CdBe2Te3 (Cmc21) | HSE06 hybrid DFT | unit-cell volume (24 atoms) 621.4 Å³
monoclinic Sr3MoS6 (C2/m, #12) | HSE06 hybrid DFT | unit-cell volume 509.9 Å³ | number of formula units Z 2
hexagonal Mg2AgAl (P6_3/mmc, #194) | MS-PBEl | unit-cell volume 156.2 Å³ | number of formula units Z 2
orthorhombic ferrous sulfate (Cmcm, #63) | PET-OMat-S (machine-learned potential) (remark: doubtful: it relaxed to a cell whose proportions differ from the given one's by over 8%) | unit-cell volume 291.3 Å³ | number of formula units Z 4
triclinic NiIn2O5 (P-1, #2) | r²SCAN+U | unit-cell volume 374.4 Å³ | number of formula units Z 4
tetragonal Ti3MoC4 (I4/mmm, #139) | r2SCAN meta-GGA | unit-cell volume (16 atoms) 161.8 Å³
triclinic Mo2O2BrCl7 (P1, #1) | HSE06+D3(BJ) | unit-cell volume 282.2 Å³ | number of formula units Z 1 | volume per atom 23.51 Å³
monoclinic Lu2CoIrO6 (P2_1/c, #14) | r²SCAN+U | unit-cell volume (Z = 2) 222.8 Å³ | volume per atom 11.14 Å³
Zn6SSe4Te (P3m1) | DFT (PBEsol) | unit-cell volume (12 atoms) 273.5 Å³ | volume per atom 22.79 Å³
zinc-blende TiC (F-43m) | SCAN | unit-cell volume (8 atoms) 104.5 Å³ | volume per atom 13.06 Å³
tetragonal FrLiCdSe2 (I-4m2, #119) | r²SCAN+rVV10 | unit-cell volume (Z = 2) 286.6 Å³ | volume per atom 28.66 Å³
Zr2NbB4 (Immm) | DFT-LDA | unit-cell volume (14 atoms) 154.5 Å³
tetragonal Co4Ni4Pd (I4/mmm, #139) | r2SCAN meta-GGA | unit-cell volume (Z = 2) 200.5 Å³
V5CN4 (R-3m) | GFN1-xTB (tight binding) | unit-cell volume (hexagonal axes, 30 atoms) 251.9 Å³
orthorhombic TaVNb2W2C6 (Amm2, #38) | r2SCAN meta-GGA | unit-cell volume (Z = 2) 254.2 Å³
Sr2Pd2Zn3 (C2/m) | r2SCAN meta-GGA | unit-cell volume 305.2 Å³ | number of atoms in the cell 14
triclinic RuAu3P3 (P-1, #2) | r²SCAN+rVV10 | unit-cell volume (56 atoms) 921.2 Å³
tetragonal Ru4Pt3 (I4/mmm, #139) | r2SCAN meta-GGA | unit-cell volume 199.8 Å³ | number of formula units Z 2 | volume per atom 14.27 Å³
orthorhombic Ca2NiCu (Amm2, #38) | HSE06 hybrid DFT | unit-cell volume 184.5 Å³ | number of formula units Z 2
CsCl-type ScPd | DFT-LDA | unit-cell volume (2 atoms) 33.68 Å³
tetragonal Ba3ScSe4Cl (I4/mcm, #140) | DFT (PBE) | unit-cell volume (Z = 4) 1138 Å³ | volume per atom 31.62 Å³
cubic Li2RhAl (F-43m, #216) | DFT-LDA | unit-cell volume 204.0 Å³ | number of atoms in the cell 16 | volume per atom 12.75 Å³
tetragonal Na2In3 (P4/m, #83) | r2SCAN meta-GGA | unit-cell volume 256.7 Å³ | number of atoms in the cell 10 | volume per atom 25.67 Å³
Pt4AgPdPb2 (I4/mmm) | DFT (PBEsol) | unit-cell volume 272.2 Å³ | number of atoms in the cell 16 | volume per atom 17.01 Å³